{"formula": "CdAs2", "sg": "P41212", "case": "temperature: 300, bands: hse06, doping: 20", "xc": "r2SCAN's bands fitted to HSE06's (with spin-orbit coupling)", "band gap of the bands used, in HSE06 with spin-orbit coupling, negative for an overlap [eV]": 1.51}